DFT results

At the PBE+D3(BJ) level, w-BN (+1.5% strain applied along the [0001] axis) shows a static dielectric constant of 6.9. As measured, unstrained BN (phase not stated) has a static permittivity of 4 (ceramic, hot-pressed, approximate).
According to r²SCAN+rVV10, ClNbO4 (Cc, No. 9) has a static dielectric constant of 17.2.
At the DFT-PBE level, GeHfO4 (Pnc2, No. 30) shows a static dielectric constant of 23.2.
At the DFT-r2SCAN level, defect chalcopyrite Ga2S4Zn (I-4, No. 82) shows a static dielectric constant of 8.6.
At the DFT-PBEsol level, ordered LiBr0.25Cl0.75 (Pm-3m, No. 221) shows a static dielectric constant of 14.3.
According to r²SCAN+rVV10, Al2Br6I2Pb (C2/m, No. 12) has a static dielectric constant of 6.8.
According to r²SCAN+rVV10, K2TeS2 (Cmc21) has a static dielectric constant of 10.1.
At the PBE+D3(BJ) level, GaN2Y (P-4m2, No. 115) shows a static dielectric constant of 13.5.
According to r²SCAN+rVV10, BKSe2 (Fddd, No. 70) has a static dielectric constant of 8.7.
According to DFT-PBEsol, hexagonal O3Y2 (P-3m1, No. 164) has a static dielectric constant of 19.3. When O3Y2 (Ia-3) is measured, the static permittivity is 15 (gate dielectric).
According to r²SCAN+rVV10, BMg3N3 (P-6m2, No. 187) has a static dielectric constant of 8.7.
According to DFT-r2SCAN, half-Heusler RhSbTi has a static dielectric constant of 25.7.
According to DFT-PBEsol, H6KLaZn (P3m1, No. 156) (+3% [0001]/[1-100] shear strain) has a static dielectric constant of 25.2.
According to DFT-PBEsol, tetragonal O3PbTi (P4mm, No. 99) (biaxially strained by +3% in the (110) plane) (remark: doubtful) has a static dielectric constant of 62.0. In the lab, unstrained O3PbTi (perovskite, P4mm) shows a static permittivity of 200 (approximate value).
According to DFT-r2SCAN, LaRbS2 (R-3m, No. 166) has a static dielectric constant of 11.9.
According to DFT-PBEsol, ordered Hf0.5Zr0.5O2 (P-4m2, No. 115) (biaxially strained by -0.8% in the (110) plane) has a static dielectric constant of 45.8. Measurements on Hf0.5Zr0.5O2 (alloy, mixed orthorhombic/tetragonal) find a static permittivity of 61 (298 K, 10 nm ALD film, oxygen-deficient (0.1 s ozone dose), 1 kHz, zero bias, small-signal capacitance).